Simulation summary

| Compound | Space group | Method | Remark | Result |
|---|---|---|---|---|
| Hf₆CN₅ | C2/m | PET-MAD-S 1.6 (machine-learned potential) | - | cell volume 283.0 Å³; number of atoms in the cell 24 |
| Li2MoF5 | C2/m | r2SCAN+U | - | conventional cell volume (Z = 2) 197.1 Å³; volume per atom 12.32 Å³ |
| Ni2Ge | Pnma | PBE | - | cell volume V (Z = 4) 144.0 Å³ |
| NbTaN2 | P-6m2 | MACE-MPA-0 (machine-learned potential) | - | cell volume V 43.34 Å³; number of formula units Z 1; volume per atom 10.83 Å³ |
| Pb2LuSbO6 | P21/c | r2SCAN | - | volume of the unit cell (20 atoms) 280.2 Å³; volume per atom 14.01 Å³ |
| MoReO₆ | P4/mmm | PET-OMat-S (machine-learned potential) | - | cell volume 110.1 Å³; number of atoms in the cell 8 |
| Al₄Sc₂LuGd | Pmmm | r2SCAN | - | cell volume 166.9 Å³; number of atoms in the cell 8 |
| Pd₂Co₂GeSi | P4mm | HISS | doubtful | volume of the conventional unit cell 88.70 Å³; number of atoms in the cell 6 |
| Li₂KBO₃ | Pnma | r2SCAN+rVV10 | - | unit-cell volume (Z = 4) 320.0 Å³ |
| Pb₂Nb₂O₁₅Se₄ | C2/c | MS2 | - | cell volume 1448 Å³; number of formula units Z 4 |
| Hg₄MgS₄Se | Imm2 | optPBE-vdW | - | unit cell volume (20 atoms) 544.1 Å³; volume per atom 27.20 Å³ |
| Mn2CoMg | F-43m | r2SCAN | not the ground state | unit-cell volume 229.0 Å³; number of formula units Z 4; volume per atom 14.31 Å³ |
| hcp Al | P63/mmc | PBEsol | - | volume of the unit cell 32.64 Å³; number of atoms in the cell 2 |
| NiNbHfGe₂ | C2/m | r2SCAN | - | volume of the conventional unit cell 313.8 Å³; number of atoms in the cell 20 |
| orthorhombic calcium zirconium trioxide | - | MS0 | - | unit-cell volume (Z = 4) 260.6 Å³; volume per atom 13.03 Å³ |
| RuSc₆Te₂ | P-62m | MS-B86bl | - | volume of the unit cell (Z = 1) 201.7 Å³ |
| GaCdNO | Pca2₁ | SevenNet-l3i5 (machine-learned potential) | - | cell volume V (Z = 4) 223.2 Å³; volume per atom 13.95 Å³ |
| Sc4ZnIn3 | Im-3m | r2SCAN | - | volume of the conventional unit cell (Z = 2) 342.2 Å³; volume per atom 21.39 Å³ |
| ZnFeSSe | Cm | CHGNet 0.3.0 (machine-learned potential) | - | unit cell volume 173.0 Å³; number of formula units Z 2; volume per atom 21.62 Å³ |
| Zn₂Au₂Ca₃P₄ | P-3m1 | r2SCAN | - | volume of the conventional unit cell 222.3 Å³; number of formula units Z 1; volume per atom 20.21 Å³ |
| MoReS4 | Pm | r2SCAN+D3(BJ) | - | unit cell volume (12 atoms) 214.7 Å³; volume per atom 17.89 Å³ |
| NbTeF₂ | P4/mmm | SevenNet-l3i5 (machine-learned potential) | - | unit-cell volume 93.37 Å³; number of formula units Z 1 |
| CrH₃ (chromium(III) hydride) | R-3c | r2SCAN | - | cell volume V (hexagonal axes, 24 atoms) 190.8 Å³ |
| Ca3SnO5 | I4/mcm | PBEsol | - | unit cell volume (Z = 4) 494.5 Å³; volume per atom 13.74 Å³ |